Calculated properties

ZnIn$_{2}$SnP$_{4}$ (I-42m, #121), temperature: 300; r2SCAN+rVV10; phonon thermal conductivity along the c axis at 300 K from r2SCAN Boltzmann transport calculations: 39.70 W m-1 K-1
AlSi$_{2}$C$_{2}$N (R3m, #160), temperature: 300; DFT (r2SCAN); phonon thermal conductivity along the c axis at 300 K from r2SCAN Boltzmann transport calculations: 214.54 W m-1 K-1
Sr$_{2}$CeHfO$_{6}$ (P2$_{1}$/c, #14), temperature: 300; DFT (r2SCAN); phonon thermal conductivity along the c axis at 300 K from r2SCAN Boltzmann transport calculations: 3.38 W m-1 K-1
ordered Ga$_{0.2}$Al$_{0.8}$N (Imm2, #44), temperature: 300, grain: 20; DFT (r2SCAN); phonon thermal conductivity along the c axis at 300 K from r2SCAN Boltzmann transport calculations: 110.73 W m-1 K-1
MgBe$_{2}$S$_{3}$ (Imm2, #44), temperature: 300, grain: 20; DFT (r2SCAN); phonon thermal conductivity along the c axis at 300 K from r2SCAN Boltzmann transport calculations: 29.71 W m-1 K-1
CsKPdC$_{2}$ (P4$_{1}$2$_{1}$2, #92), temperature: 300; DFT (r2SCAN); phonon thermal conductivity along the c axis at 300 K from r2SCAN Boltzmann transport calculations: 0.41 W m-1 K-1
Be2PdS3 (P-4m2), temperature: 300; DFT (r2SCAN); phonon thermal conductivity along the c axis at 300 K from r2SCAN Boltzmann transport calculations: 14.48 W m-1 K-1
ZrGe$_{2}$O$_{6}$ (P4$_{2}$/mnm, #136), temperature: 300; r2SCAN+rVV10; phonon thermal conductivity along the c axis at 300 K from r2SCAN Boltzmann transport calculations: 11.06 W m-1 K-1